Simulation summary

Within revPBE+D3, FePS3 [C2/m] (remark: D3 may have made this false; the highest of several in any direction) is found to have a LO phonon at Γ of 575 cm⁻¹. rutile manganese difluoride was studied in DFT (LDA) (remark: the highest of several in any direction), where its LO phonon at Γ equals 490 cm⁻¹.